Calculations on p-type conduction in F2 La2 O7 Ta2 in C2/m with HSE06 with spin–orbit coupling yield a Seebeck coefficient at 900 K (doping 1e+18 per cm³) of 770 μV/K, a Seebeck coefficient at 900 K (doping 1e+19 per cm³) of 572 μV/K, a Seebeck coefficient at 900 K (doping 1e+20 per cm³) of 374 μV/K and a Seebeck coefficient at 900 K (doping 1e+21 per cm³) of 178 μV/K.
Calculations on Ir1 Nb3 O24 P6 in R3 with DFT-r2SCAN (remark: signs depend on the cell's orientation) yield a second-harmonic coefficient (d33) of -23.7 pm/V, a second-harmonic coefficient (d22) of 18.5 pm/V, a second-harmonic coefficient (d31) of 14.4 pm/V and a second-harmonic coefficient (d11) of -2.26 pm/V.
With DFT-r2SCAN, we obtain for Al16 Pt7 Zr6 in Fm3̄m an energy of formation of -1.00 eV per atom.
Calculations on NaMn(SCN)₃·3H₂O in P3̄ with r²SCAN+rVV10 yield an isochoric specific heat at 298 K of 1.06 J/(g K).
Calculations on Ag3 Fr1 K2 Sb2 in R3̄m with r²SCAN+rVV10 yield an electrons per atom (filled shells, K 3p) of 6.0, a band centre from the valence band top (filled shells, K 3p) of -14.41 eV, an electrons per atom (filled shells, Ag 4d) of 9.9, a band centre from the valence band top (filled shells, Ag 4d) of -3.92 eV, an electrons per atom (filled shells, Sb 5s) of 1.7 and a band centre from the valence band top (filled shells, Sb 5s) of -8.30 eV.
Calculations on Ca3 O18 Sc2 Se6 in R3̄c (temp. 300 K) with DFT-r2SCAN yield a lattice thermal conductivity within one 100 nm grain (a) of 1.5 W/(m K), a lattice thermal conductivity within one 100 nm grain (b) of 1.5 W/(m K) and a lattice thermal conductivity within one 100 nm grain (c) of 1.0 W/(m K).
Calculations on Hf4FeZn3 in P4/mmm (spins ferromagnetic) with DFT-HSE06 yield a net moment of 0.05 μB per atom.
With r²SCAN+rVV10, we obtain for In1 Sc1 Se5 Sr2 in Cmc2₁ an elastic constant (C44) of 24.8 GPa, an elastic constant (C55) of 30.5 GPa and an elastic constant (C66) of 25.9 GPa.
Calculations on non-crystalline AlHfSiOxNy (Al:Hf:Si = 70:18:12, O:N = 50:50) with r²SCAN+rVV10 (remark: a learned potential made the glass) yield a Cahill-Pohl minimum thermal conductivity at 300 K of 1.3 W/(m K), a Cahill-Pohl minimum thermal conductivity at high temperature of 1.7 W/(m K), a longitudinal speed of sound of 7.11 km/s and a transverse speed of sound of 3.98 km/s.
With DFT-r2SCAN, we obtain for Ba2 P1 Pd4 Sb3 in P4̄m2 an electrons per atom (filled shells, Ba 5p) of 6.0, a band centre from the Fermi level (filled shells, Ba 5p) of -13.34 eV, an electrons per atom (filled shells, Pd 4d) of 9.4, a band centre from the Fermi level (filled shells, Pd 4d) of -3.16 eV, an electrons per atom (filled shells, Sb 5s) of 1.7 and a band centre from the Fermi level (filled shells, Sb 5s) of -9.51 eV.
Calculations on In3 Mg3 Sn2 in Pmmm with DFT-r2SCAN yield a shear modulus of 5.4 GPa, a Young's modulus of 15.6 GPa, a Poisson ratio of 0.44, a density of 5.67 g/cm³, a hydrostatic bulk modulus of 46.9 GPa and a universal anisotropy index of 15.
Calculations on Ni4 Pd1 Pt1 in Pmmm with DFT-r2SCAN yield a shear modulus of 82.4 GPa, a Young's modulus of 219 GPa, a Poisson ratio of 0.33, a density of 12.1 g/cm³, a hydrostatic bulk modulus of 210 GPa and a universal anisotropy index of 0.81.
With PBEsol+D3(BJ), we obtain for a (100)-oriented Ba1 Mg1 S2 surface in Pnma (14.3 Å thick layer) a computed band gap of 1.15 eV.
Calculations on stannite Cu₂HgSnSe₄ (+1% uniaxial strain parallel to [110]) with SevenNet-l3i5+D3(BJ) (machine-learned potential) yield a lowest optical phonon at the zone centre (negative if imaginary) of 28.77 cm⁻¹.
Calculations on cubic Tl₂SiF₆ in Fm3̄m with PET-OMAD-S (machine-learned potential) yield a volume of 16.6 Å³ per atom.
Calculations on NaNiRuF6 in C2/m with DFT-HSE06 yield a computed least direct gap of 2.53 eV.
With SevenNet-0+D3(BJ) (machine-learned potential), we obtain for a sheet of BaBi2O4 in R-3m (3 layers) a cleavage energy of 0.39 J/m².
With DFT-r2SCAN, we obtain for La3PdAl3Ge2 in P-62m an interband ε2 (0.5 eV) of 22, an interband ε2 (0.75 eV) of 13, an interband ε2 (1 eV) of 27, an interband ε2 (1.25 eV) of 26, an interband ε2 (1.5 eV) of 26 and an interband ε2 (2 eV) of 27.
Calculations on Ca1 Hf4 O12 Sr3 in Pm with DFT-r2SCAN yield a strongest Raman line of 424 cm-1, a strongest Raman line percent of area of 14, a strongest Raman line efficiency of 18 ×10⁻⁹ per cm per sr, a total Raman efficiency of 130 ×10⁻⁹ per cm per sr and a mean electronic permittivity of 4.08.
With DFT-r2SCAN, we obtain for Cd4OS3 in P-43m a bulk modulus of 69 GPa.
Calculations on Al on Mg's site in bridgmanite (MgSiO3) in Pnma (in the growth that favours it most) with r²SCAN with HSE06 band edges (remark: further charges may be stable) yield a formation energy with Fermi level at valence band top (charge +1) of -3.30 eV and a formation energy with Fermi level at valence band top (charge -1) of 12.40 eV.
With DFT-r2SCAN, we obtain for SrMgP3O2N5 in P21/c a mean Bader charge (Sr) of 1.67 e, a mean Bader charge (Mg) of 1.75 e, a mean Bader charge (P) of 3.69 e, a mean Bader charge (O) of -1.63 e and a mean Bader charge (N) of -2.25 e.
With r²SCAN+rVV10, we obtain for C₈H₁₂CuN₂O₈S₂ in P2₁/c a net moment of 0.03 μB per atom.
Calculations on WO2 in Fm-3m with DFT (LDA) yield a density of states within about 0.2 eV of the Fermi level of 1.425 states/eV per atom and a mean Fermi velocity of 2.088 10⁵ m/s.
Calculations on Ag1 Ba1 Ca2 in P4/mmm with DFT-r2SCAN yield a field gradient's asymmetry (Ba) of 0.00 and a field gradient's asymmetry (Ca) of 0.00.
Calculations on In1 Zn1 in P2₁/m with DFT-r2SCAN yield a plasma frequency of 8.61 eV, a rms Fermi velocity of 13.9 ×10⁵ m/s, a resistivity times mean free path of 9.55 ×10⁻¹⁶ Ω m², a lowest plasma frequency of 7.68 eV, a highest plasma frequency of 9.11 eV and a resistivity times mean free path along best axis of 8.55 ×10⁻¹⁶ Ω m².
Calculations on Cs2GeP2 in Ibam with r²SCAN+rVV10 yield an elastic constant (C44) of -0.1 GPa, an elastic constant (C55) of 12.2 GPa and an elastic constant (C66) of 2.9 GPa.
With DFT-r2SCAN, we obtain for amorphous alumina covered by FePb (remark: a learned potential made the glass; this method failed a lab check: effective work function on HfO₂) an effective work function of 4.232 eV.
With r²SCAN+U, we obtain for Cr2 O12 Se4 Zn1 in Pc an other spins edge below the valence band top of 0.73 eV and an other spins edge above the conduction band bottom of 0.79 eV.
Calculations on Hf1 Mo1 Si1 in P6̄2m (at the lattice parameters of TaMoSi) with HISS yield a computed band gap of 0.00 eV.
Calculations on Ag3 N5 O6 in Cmc2₁ with DFT-r2SCAN yield a bulk over shear modulus of 4.74, a longitudinal sound speed of 3.23 km/s, a transverse sound speed of 1.31 km/s, a mean sound speed of 1.48 km/s, a Debye temperature of 189 K and a minimum lattice thermal conductivity of 0.60 W/(m K).
Calculations on Ga1 In15 S48 Sc16 in P1 with HSE06+D3 yield an energy of formation of -1.43 eV per atom.